Simulation summary

Formula & Symmetry & Case & Functional & Median phonon MFP for thermal transport [nm] & Median phonon group velocity (heat-carrying modes) [km s⁻¹] & Median lifetime of heat-carrying phonons [ps] \\
\hline
Sr₂BiInO₆ & P2₁/c & at 600 K & r2SCAN & 15 & 2.8 & 4.8 \\
BiSnSbO₆ & P3̄1c & at 600 K & r2SCAN & 9.1 & 2.4 & 4.6 \\
spinel ZnFe2O4 & Fd-3m & at 300 K & r2SCAN+U & 170 & 3.6 & 46 \\
Cs₂Co₃S₄ & Ibam & at 300 K & r2SCAN & 16 & 1.8 & 9.5 \\
GdV(PO4)2 & C2 & at 300 K & r2SCAN+U & 19 & 2.9 & 5.6 \\
CaGeF & R3̄m & at 300 K & r2SCAN & 20 & 2.8 & 6.3 \\
CaLaGaO₄ & Pnma & at 300 K & r2SCAN & 57 & 2.8 & 18 \\
MnScInS4 & Imma & at 300 K & r2SCAN & 120 & 2.8 & 33 \\
Ba₅CrN₅ & C2/m & at 600 K & r2SCAN+rVV10 & 31 & 2.1 & 12 \\
Zr₂FePdSb₂ & I4̄2d & at 300 K & r2SCAN & 51 & 2.7 & 17 \\
Tb₇CoI₁₂ & R3̄ & at 600 K & r2SCAN+rVV10 & 16 & 1.4 & 11 \\
LiNbO3-type lithium osmate & - & at 600 K & r2SCAN & 22 & 3.4 & 7.1 \\
Zn₄InGaO₇ & P6₃/mmc & at 300 K & r2SCAN & 120 & 2.6 & 33 \\
Na3AgS2 & Ibam & at 300 K & r2SCAN & 22 & 1.9 & 12 \\
CoAl₄B₂O₁₀ & P2₁/c & at 300 K & r2SCAN+U & 51 & 5.5 & 9.1 \\
Ba₂H₃I & P3̄m1 & at 300 K & r2SCAN & 12 & 1.7 & 7.6 \\